First-principles data

weberite-type Sm3TaO7 [C222_1] by r2SCAN meta-GGA (remark: signs depend on the cell's orientation) → linear electrooptic coefficient r41 (ionic term) 0.58 pm/V, linear electrooptic coefficient r63 (ionic term) -0.33 pm/V, linear electrooptic coefficient r52 (ionic term) 0.05 pm/V
ordered ZnTe0.125Se0.875 [F-43m] by r2SCAN meta-GGA (remark: signs depend on the cell's orientation) → linear electrooptic coefficient r41 (ionic term) 0.18 pm/V
Ca2Si5N8 [Cc] by r2SCAN meta-GGA (remark: signs depend on the cell's orientation) → linear electrooptic coefficient r13 (ionic term) -0.60 pm/V, linear electrooptic coefficient r23 (ionic term) -0.21 pm/V, linear electrooptic coefficient r33 (ionic term) -0.56 pm/V, linear electrooptic coefficient r42 (ionic term) 0.02 pm/V, linear electrooptic coefficient r62 (ionic term) 0.06 pm/V, linear electrooptic coefficient r11 (ionic term) -0.08 pm/V
CoSbS [P2_13] by r2SCAN meta-GGA (remark: signs depend on the cell's orientation) → linear electrooptic coefficient r41 (ionic term) 0.05 pm/V
HgBeTe2 [I-42d] by r²SCAN and r²SCAN+rVV10 (remark: signs depend on the cell's orientation) → linear electrooptic coefficient r63 (ionic term) -5.46 pm/V, linear electrooptic coefficient r41 (ionic term) -1.76 pm/V
BaAg2SiSe2S2 [C2] by r²SCAN and r²SCAN+rVV10 (remark: signs depend on the cell's orientation) → linear electrooptic coefficient r32 (ionic term) -2.06 pm/V, linear electrooptic coefficient r43 (ionic term) -2.00 pm/V, linear electrooptic coefficient r12 (ionic term) 1.55 pm/V, linear electrooptic coefficient r61 (ionic term) 1.38 pm/V, linear electrooptic coefficient r22 (ionic term) -0.09 pm/V, linear electrooptic coefficient r63 (ionic term) -0.63 pm/V
Er3CuSiS7 [P6_3] by r2SCAN meta-GGA (remark: signs depend on the cell's orientation) → linear electrooptic coefficient r33 (ionic term) -0.73 pm/V, linear electrooptic coefficient r13 (ionic term) 0.95 pm/V, linear electrooptic coefficient r51 (ionic term) 0.14 pm/V, linear electrooptic coefficient r41 (ionic term) -0.01 pm/V
RbZn2(BO3)Br2 [R32] by r2SCAN meta-GGA (remark: signs depend on the cell's orientation) → linear electrooptic coefficient r11 (ionic term) -0.08 pm/V, linear electrooptic coefficient r41 (ionic term) 0.02 pm/V
ZnSiSb2 [I-42d] by r²SCAN and r²SCAN+rVV10 (remark: signs depend on the cell's orientation) → linear electrooptic coefficient r63 (ionic term) 0.41 pm/V, linear electrooptic coefficient r41 (ionic term) 0.60 pm/V
rhombohedral LiNbO3 [R3c] by r2SCAN meta-GGA (remark: signs depend on the cell's orientation) → linear electrooptic coefficient r33 (ionic term) 22.0 pm/V, linear electrooptic coefficient r51 (ionic term) 15.7 pm/V, linear electrooptic coefficient r13 (ionic term) 7.99 pm/V, linear electrooptic coefficient r22 (ionic term) 5.07 pm/V
ordered Mg0.5Hg0.5Se [Pmn2_1] by r²SCAN and r²SCAN+rVV10 (remark: signs depend on the cell's orientation) → linear electrooptic coefficient r33 (ionic term) -5.58 pm/V, linear electrooptic coefficient r13 (ionic term) 2.58 pm/V, linear electrooptic coefficient r51 (ionic term) 2.14 pm/V, linear electrooptic coefficient r23 (ionic term) 1.00 pm/V, linear electrooptic coefficient r42 (ionic term) 0.64 pm/V
BaAl4O7 [Pmn2_1] by r2SCAN meta-GGA (remark: signs depend on the cell's orientation) → linear electrooptic coefficient r33 (ionic term) 2.51 pm/V, linear electrooptic coefficient r13 (ionic term) 0.74 pm/V, linear electrooptic coefficient r23 (ionic term) 0.45 pm/V, linear electrooptic coefficient r51 (ionic term) 0.31 pm/V, linear electrooptic coefficient r42 (ionic term) -0.24 pm/V
MgTiIrAl [F-43m] by r2SCAN meta-GGA (remark: signs depend on the cell's orientation) → linear electrooptic coefficient r41 (ionic term) 0.03 pm/V
ordered Mg0.2Cd0.8Te [R3m] by r²SCAN and r²SCAN+rVV10 (remark: signs depend on the cell's orientation) → linear electrooptic coefficient r33 (ionic term) 0.47 pm/V, linear electrooptic coefficient r22 (ionic term) -0.51 pm/V, linear electrooptic coefficient r13 (ionic term) -0.46 pm/V, linear electrooptic coefficient r51 (ionic term) -0.37 pm/V
RbBe2B2O4(BO3) [Pmn2_1] by r2SCAN meta-GGA (remark: signs depend on the cell's orientation) → linear electrooptic coefficient r33 (ionic term) -0.16 pm/V, linear electrooptic coefficient r23 (ionic term) 0.35 pm/V, linear electrooptic coefficient r42 (ionic term) 0.07 pm/V, linear electrooptic coefficient r51 (ionic term) -0.26 pm/V, linear electrooptic coefficient r13 (ionic term) -0.09 pm/V
Zn2OS [I-42d] by r2SCAN meta-GGA (remark: signs depend on the cell's orientation) → linear electrooptic coefficient r41 (ionic term) -0.14 pm/V, linear electrooptic coefficient r63 (ionic term) -0.08 pm/V